Simulation summary

With r²SCAN, we obtain for rhombohedral KIO3 a hydrostatic piezoelectric strain constant of 47.8 pC/N, a lowest eigenvalue of the piezoelectric strain tensor d_3jk (field along polar axis 3) of -7.8 pC/N, a max. piezoelectric shear coefficient d_shear of 59.7 pC/N and a largest squared coupling factor of the thickness-shear mode of 36.2 %.
Calculations on trigonal PbB2O3F2 (space group P31m, trigonal) with r²SCAN yield a hydrostatic piezoelectric strain constant of 23.0 pC/N, a lowest eigenvalue of the piezoelectric strain tensor d_3jk (field along polar axis 3) of 3.7 pC/N, a max. piezoelectric shear coefficient d_shear of 18.6 pC/N and a largest squared coupling factor of the thickness-shear mode of 10.3 %.
With r²SCAN+rVV10, we obtain for rhombohedral CsGeI3 a hydrostatic piezoelectric strain constant of 33.4 pC/N, a lowest eigenvalue of the piezoelectric strain tensor d_3jk (field along polar axis 3) of 1.0 pC/N, a max. piezoelectric shear coefficient d_shear of 54.8 pC/N and a largest squared coupling factor of the thickness-shear mode of 14.5 %.
With r²SCAN, we obtain for orthorhombic Au2O3 (space group Fdd2, orthorhombic) a hydrostatic piezoelectric strain constant of 1.4 pC/N, a lowest eigenvalue of the piezoelectric strain tensor d_3jk (field along polar axis 3) of -1.7 pC/N, a max. piezoelectric shear coefficient d_shear of 8.1 pC/N and a largest squared coupling factor of the thickness-shear mode of 2.3 %.
Calculations on monoclinic Ba2NdGaO5 (space group P21, monoclinic) with r²SCAN yield a hydrostatic piezoelectric strain constant of 1.7 pC/N, a lowest eigenvalue of the piezoelectric strain tensor d_3jk (field along polar axis 3) of -11.1 pC/N, a max. piezoelectric shear coefficient d_shear of 23.9 pC/N and a largest squared coupling factor of the thickness-shear mode of 9.1 %.
With r²SCAN, we obtain for hexagonal CsV3O6(SeO3)2 (space group P63, hexagonal) a hydrostatic piezoelectric strain constant of 3.9 pC/N, a lowest eigenvalue of the piezoelectric strain tensor d_3jk (field along polar axis 3) of 1.1 pC/N, a max. piezoelectric shear coefficient d_shear of 1.6 pC/N and a largest squared coupling factor of the thickness-shear mode of 0.0 %.
Calculations on trigonal ordered Na0.25Li0.75I (space group P3m1, trigonal) with r²SCAN+rVV10 yield a hydrostatic piezoelectric strain constant of 4.0 pC/N, a lowest eigenvalue of the piezoelectric strain tensor d_3jk (field along polar axis 3) of -7.0 pC/N, a max. piezoelectric shear coefficient d_shear of 39.2 pC/N and a largest squared coupling factor of the thickness-shear mode of 10.6 %.
Calculations on trigonal CsZn2Cl5 (space group P31m, trigonal) with r²SCAN+rVV10 yield a hydrostatic piezoelectric strain constant of 10.8 pC/N, a lowest eigenvalue of the piezoelectric strain tensor d_3jk (field along polar axis 3) of -1.3 pC/N, a max. piezoelectric shear coefficient d_shear of 14.7 pC/N and a largest squared coupling factor of the thickness-shear mode of 3.9 %.
Calculations on PbZrO3 (space group R3c) with r²SCAN yield a hydrostatic piezoelectric strain constant of 49.2 pC/N, a lowest eigenvalue of the piezoelectric strain tensor d_3jk (field along polar axis 3) of 11.5 pC/N, a max. piezoelectric shear coefficient d_shear of 103.6 pC/N and a largest squared coupling factor of the thickness-shear mode of 41.0 %.
Calculations on trigonal Na2Li4Br3Cl3 (space group P3m1, trigonal) with r²SCAN yield a hydrostatic piezoelectric strain constant of 2.6 pC/N, a lowest eigenvalue of the piezoelectric strain tensor d_3jk (field along polar axis 3) of -5.0 pC/N, a max. piezoelectric shear coefficient d_shear of 32.0 pC/N and a largest squared coupling factor of the thickness-shear mode of 11.8 %.
With r²SCAN+rVV10, we obtain for monoclinic CaGeP2S6 (space group Pc, monoclinic) a hydrostatic piezoelectric strain constant of 14.5 pC/N, a max. piezoelectric shear coefficient d_shear of 20.2 pC/N and a largest squared coupling factor of the thickness-shear mode of 5.2 %.
With r²SCAN, we obtain for hexagonal NaSnF3 (space group P63mc, hexagonal) a hydrostatic piezoelectric strain constant of 17.2 pC/N, a lowest eigenvalue of the piezoelectric strain tensor d_3jk (field along polar axis 3) of 2.3 pC/N, a max. piezoelectric shear coefficient d_shear of 30.1 pC/N and a largest squared coupling factor of the thickness-shear mode of 18.0 %.
With r²SCAN, we obtain for trigonal BaZnO2 (space group P3121, trigonal) a hydrostatic piezoelectric strain constant of 0.0 pC/N, a max. piezoelectric shear coefficient d_shear of 22.9 pC/N and a largest squared coupling factor of the thickness-shear mode of 12.6 %.
With r²SCAN, we obtain for NaIO3 (space group R3c) a hydrostatic piezoelectric strain constant of 16.8 pC/N, a lowest eigenvalue of the piezoelectric strain tensor d_3jk (field along polar axis 3) of -3.8 pC/N, a max. piezoelectric shear coefficient d_shear of 24.3 pC/N and a largest squared coupling factor of the thickness-shear mode of 13.1 %.